Computed values

Al$_{2}$IrLa in Cmcm, no. 63 was studied in DFT-r2SCAN, where its total spin moment equals 0.00 μB/formula unit. Within r2SCAN+rVV10, InCd in P4/nmm, no. 129 is found to have a magnetic moment of 0.00 μB per formula unit. Within PBEsol+SOC, HgMn$_{2}$MgTe$_{4}$ in Pm, no. 6 (remark: not the ground state) is found to have a magnetic moment of 9.98 μB per formula unit. Within r2SCAN+U, NiFr$_{2}$Cl$_{4}$ in Cmcm, no. 63 is found to have a magnetic moment of 0.00 μB/formula unit.